Crystal  Space group  Theory  Result
GaIn2Na  P4/mmm  r2SCAN+rVV10  volume of the conventional unit cell (Z = 1) 89.96 Å³
Al3Zn3Nb2  Pmmm  r²SCAN  volume of the conventional unit cell (Z = 1) 121.4 Å³
NiPt3Al2  Cmmm  r²SCAN  volume of the conventional unit cell 164.9 Å³; number of formula units Z 2; volume per atom 13.74 Å³
TaHf2Si2  P4/mbm  r²SCAN  volume of the conventional unit cell 171.0 Å³; number of atoms in the cell 10; volume per atom 17.10 Å³